{"compound": "AlB7N8", "space_group": "Cmm2", "method": "GFN1-xTB (tight binding)", "cell volume (32 atoms) [Å³]": 326.8}
{"compound": "MnSe", "space_group": "P-43m", "method": "r2SCAN+rVV10", "cell volume (Z = 4) [Å³]": 202.1, "volume per atom [Å³]": 25.26}
{"compound": "K4InBr5", "space_group": "I4/m", "method": "PET-MAD-S 1.6+D3(BJ) (machine-learned potential)", "cell volume [Å³]": 706.7, "number of formula units Z": 2}
{"compound": "Sc2Ni2Zn", "space_group": "P4/mbm", "method": "r2SCAN", "cell volume [Å³]": 157.9, "number of atoms in the cell": 10, "volume per atom [Å³]": 15.79}
{"compound": "TiFePt2", "space_group": "I4/mmm", "method": "r2SCAN", "cell volume [Å³]": 115.5, "number of atoms in the cell": 8, "volume per atom [Å³]": 14.44}
{"compound": "MnGaGe", "space_group": "P4/nmm", "method": "WC", "cell volume (6 atoms) [Å³]": 87.66, "volume per atom [Å³]": 14.61}
{"compound": "Y2FeRuC2", "space_group": "Pmmm", "method": "r2SCAN", "cell volume [Å³]": 97.20, "number of atoms in the cell": 6}
{"compound": "Rh3Cd", "space_group": "P6_3/mmc", "method": "LDA", "cell volume (8 atoms) [Å³]": 115.5}
{"compound": "YIn2GaO6", "space_group": "P-6m2", "method": "rVV10", "cell volume [Å³]": 137.3, "number of formula units Z": 1}
{"compound": "Zr2Co", "space_group": "I4/mcm", "method": "rev-vdW-DF2", "cell volume [Å³]": 216.0, "number of formula units Z": 4}
{"compound": "SrPdSnGe2", "space_group": "I4mm", "method": "r2SCAN", "cell volume (Z = 2) [Å³]": 226.5, "volume per atom [Å³]": 22.65}
{"compound": "wurtzite InN", "method": "r2SCAN+D3(BJ)", "cell volume [Å³]": 61.99, "number of formula units Z": 2, "volume per atom [Å³]": 15.50}
{"compound": "NbAs", "space_group": "P4/nmm", "method": "MS1", "cell volume [Å³]": 67.67, "number of formula units Z": 2}
{"compound": "InAlSe2", "space_group": "P-1", "method": "PBEsol", "cell volume (8 atoms) [Å³]": 206.8, "volume per atom [Å³]": 25.85}
{"compound": "ScB7P8", "space_group": "P-6m2", "method": "GFN1-xTB (tight binding)", "cell volume (16 atoms) [Å³]": 247.8}
{"compound": "chalcopyrite CuAlSe2", "method": "PBEsol", "cell volume [Å³]": 341.5, "number of atoms in the cell": 16}